According to r2SCAN, Y2AsO in R-3m has a mean Bader charge (Y) of 1.75 e, a mean Bader charge (As) of -1.93 e and a mean Bader charge (O) of -1.57 e.
At the HSE06 level, BaPbCr2O8 in C2/m, monoclinic shows a computed least direct gap of 3.54 eV, a computed band gap with spin-orbit coupling of 3.26 eV and a computed least direct gap with spin-orbit coupling of 3.44 eV.
At the HSE06 level, Tl2AgScF6 in Fm-3m, cubic shows a computed band gap of 4.16 eV.
According to r2SCAN, Ca2RhPdSn4 in Amm2, orthorhombic has a mean Bader basin volume (Ca) of 14.3 Å³, a mean Bader basin volume (Rh) of 23.3 Å³, a mean Bader basin volume (Pd) of 23.1 Å³ and a mean Bader basin volume (Sn) of 26.6 Å³.
According to r2SCAN+U, Mg9Ni16O32 in R3 has a volume of 9.8 Å³/atom.
According to r2SCAN+rVV10, La3MnGaSe7 in P63, hexagonal (at T = 300 K) has a lattice thermal conductivity of 1.2 W/(m K), an isotopically pure lattice thermal conductivity of 1.2 W/(m K), a lattice thermal conductivity in 100 nm grains of 0.89 W/(m K), a lattice thermal diffusivity of 0.76 mm²/s, an isochoric heat capacity of 1.56 MJ/(m³ K) and a heat capacity weighted anharmonic linewidth percent of frequency of 2.1.
According to r2SCAN, HfTaAs in Pnma, orthorhombic has a reflectance (450 nm) of 50 %, a reflectance (550 nm) of 53 %, a reflectance (633 nm) of 53 % and a reflectance (650 nm) of 53 %.
According to r2SCAN, BaTa6O16 in Amm2, orthorhombic has an energy of formation of -3.16 eV/atom.
According to r2SCAN, Ca3SiSe5 in Pbcm, orthorhombic has a computed band gap of 1.16 eV.
At the r2SCAN+rVV10 level, La2AgBi in P4/mmm shows a reflectance (450 nm) of 45 %, a reflectance (550 nm) of 45 %, a reflectance (633 nm) of 44 % and a reflectance (650 nm) of 45 %.
At the MPB, on r2SCAN with the gap of HSE06 level, hemimorphite (Zn4Si2O7(OH)2·H2O) shows a least pitch of two waveguides at 1550 nm of 5414 nm.
According to r2SCAN, SrY4Ag5 in P4/mmm has a states at the Fermi level per eV per atom of its element (Sr 4d) of 0.71, a states at the Fermi level per eV per atom of its element (Y 4d) of 0.85 and a states at the Fermi level per eV per atom of its element (Ag 4d) of 0.054.